DFT results

## Cu$_{2}$Pd$_{8}$Zr (C2/m)
r2SCAN results
CIELAB lightness: 83
CIELAB a*: 1
b* coordinate in CIELAB colour space: 4
CIELAB chroma C*: 4